DFT results

[PET-OMAD-S (machine-learned potential)] ordered Sn0.5Si0.5O2 (I41/amd, no. 141): unit cell volume (24 atoms) = 256.1 Å³
[DFT-PBEsol] MoTi4C5 (I4/m, no. 87): unit cell volume = 197.6 Å³, number of atoms in the cell = 20
[PET-MAD-S 1.6 (machine-learned potential)] W2Ta3C5 (R-3m, no. 166): unit cell volume (hexagonal axes, Z = 3) = 323.9 Å³, volume per atom = 10.80 Å³
[MACE-MPA-0 (machine-learned potential)] InPt7 (Fm-3m, no. 225): unit cell volume (32 atoms) = 514.7 Å³
[DFT-r2SCAN] Ti5Hf7Sb4As2 (P-4m2, no. 115): unit cell volume (18 atoms) = 349.6 Å³
[r2SCAN+rVV10] ScGe2VSe6 (Fdd2, no. 43): unit cell volume (Z = 8) = 1925 Å³
[DFT-PBEsol] PdIr6Cr (P4/mmm, no. 123): unit cell volume (Z = 1) = 110.2 Å³
[DFT (LDA)] PbSnO3 (lead metastannate) (P4mm, no. 99): unit cell volume = 66.06 Å³, number of atoms in the cell = 5